First-principles data

1. Hf2TaWS8 (space group P3m1, No. 156): rVV10 unit cell volume (Z = 1) 250.8 Å³, volume per atom 20.90 Å³
2. Ag2ZnGeTe4 (space group I-42m): HSEsol unit-cell volume 473.9 Å³, number of atoms in the cell 16
3. ZrP2O6F2 (space group P-3m1, No. 164): SevenNet-0+D3(BJ) (machine-learned potential) unit cell volume (Z = 1) 150.3 Å³
4. YHfN2 (space group R-3m, No. 166): MS-PBEl cell volume (hexagonal axes, Z = 3) 154.5 Å³, volume per atom 12.87 Å³
5. ScBN2 (space group P-6m2, No. 187): optB88-vdW volume of the conventional unit cell (Z = 1) 44.44 Å³
6. Mg2Sc2O5 (space group Cmcm, No. 63): r2SCAN meta-GGA cell volume 373.0 Å³, number of atoms in the cell 36
7. Cu (copper): CHGNet 0.3.0 (machine-learned potential) unit-cell volume (4 atoms) 47.31 Å³
8. RhSbTeO6 (space group P31c, No. 159): r2SCAN+rVV10 unit cell volume 216.7 Å³, number of atoms in the cell 18
9. CoAuO2 (space group P63/mmc, No. 194): r2SCAN meta-GGA unit cell volume (Z = 2) 87.60 Å³
10. Nb2MnRu3 (space group P4/mmm): PET-OMat-S (machine-learned potential) (remark: not the ground state) volume of the conventional unit cell (6 atoms) 92.71 Å³
11. ZrZn5 (space group Cmmm, No. 65): HSE06 hybrid DFT cell volume (12 atoms) 194.0 Å³
12. Al3BN2As2 (space group P3m1, No. 156): MACE-MPA-0 (machine-learned potential) unit cell volume (8 atoms) 114.7 Å³
13. CrBe4Al (space group P3m1, No. 156): GGA-PBEsol volume of the conventional unit cell (24 atoms) 225.4 Å³
14. LuInO3 (space group P63cm): r2SCAN+rVV10 unit cell volume 402.3 Å³, number of formula units Z 6
15. hexagonal holmium manganite (space group P63cm, No. 185): r2SCAN meta-GGA cell volume V 366.3 Å³, number of formula units Z 6
16. LuThO3Br (space group P4/nmm, No. 129): optB86b-vdW unit cell volume 205.0 Å³, number of formula units Z 2